First-principles data

DFT-r2SCAN run on Mo3AlN5 in Cmc2_1, orthorhombic finished: formation energy = -0.76 eV per atom
DFT-r2SCAN run on Ti2Rh6H in Fm-3m finished: nearest neighbours (Rh–H) = 1.94 Å, nearest neighbours (Ti–Rh) = 2.72 Å
DFT-r2SCAN run on RuAsO4 in I4_1md, tetragonal finished: bulk modulus = 227 GPa
DFT-r2SCAN run on Fe0.75La0.25Pd3 in Pm-3m, random alloy finished: mixing energy = 50.4 meV/atom, interaction parameter = 1.076 eV per shared site, net spin moment = 0.83 μB/atom, density = 10.64 g/cm³, volume above Vegard's law = 0.6 %
r2SCAN+rVV10 run on SnAu3Sb3 in P-1, triclinic finished: mean Bader charge (Au) = -0.64 e, mean Bader charge (Sn) = 0.71 e, mean Bader charge (Sb) = 0.40 e
r2SCAN+rVV10 run on Na2PaPo3 in C2/m finished: largest spin moment within a sphere = 1.11 μB
Boltzmann equation in r2SCAN+U, with Bi's mass set to 114.8 run on BiMn2O5 in Pbam, temperature: 300, mass of: Bi, mass: 114.8 (remark: without scattering by spins) finished: lattice thermal conductivity along b at 300 K by the Boltzmann equation in r2SCAN+U, with one element's mass changed = 5.72 W/(m K), lattice thermal conductivity along c at 300 K by the Boltzmann equation in r2SCAN+U, with one element's mass changed = 6.66 W/(m K)
DFT-HSE06 run on K2UAs2O9 in Pmmn finished: calculated band gap = 4.71 eV